First-principles data

- Sr7Ag8Mg(AsO4)8 [Cm]: HSE06 cell volume 1659 Å³, number of formula units Z 2, volume per atom 14.81 Å³
- KYbAu2Sb2 [P-3m1]: r²SCAN+rVV10 cell volume (6 atoms) 166.0 Å³
- CaRh2Sn [Fm-3m]: r²SCAN cell volume 279.4 Å³, number of atoms in the cell 16
- ordered Hf0.4Ti0.6N [C2/m]: PET-MAD-S 1.6 (machine-learned potential) cell volume 209.4 Å³, number of atoms in the cell 20
- RuGa [R-3m]: PBEsol cell volume (hexagonal axes, 6 atoms) 80.21 Å³
- Ti6MnCu [I4/mmm]: r²SCAN cell volume (Z = 2) 246.9 Å³, volume per atom 15.43 Å³
- CrFeGe [P-3m1]: r²SCAN cell volume 76.98 Å³, number of formula units Z 2
- Co2NiCu2 [Imm2]: PBEsol cell volume (10 atoms) 107.6 Å³, volume per atom 10.76 Å³
- NdTiBi3 [Pbcm]: r²SCAN+rVV10 cell volume 558.6 Å³, number of atoms in the cell 20, volume per atom 27.93 Å³
- Al5Ga3P4As4 [P1]: HSE06 cell volume (16 atoms) 278.0 Å³, volume per atom 17.38 Å³
- hexagonal Y2Ni17: r²SCAN cell volume 465.5 Å³, number of atoms in the cell 38, volume per atom 12.25 Å³
- Bi3TeI [R3m]: vdW-DF-cx cell volume (hexagonal axes, 15 atoms) 546.9 Å³, volume per atom 36.46 Å³
- Au2ZnGa3 [Pn-3m]: rSCAN cell volume 223.0 Å³, number of atoms in the cell 12
- Pb5S2Se2Te [R3m]: PBEsol cell volume (hexagonal axes) 845.6 Å³, number of formula units Z 3, volume per atom 28.19 Å³
- NaLiS [P213]: r²SCAN cell volume 245.4 Å³, number of formula units Z 4
- Pd6AuBi2 [C2/m]: r²SCAN cell volume 314.5 Å³, number of formula units Z 2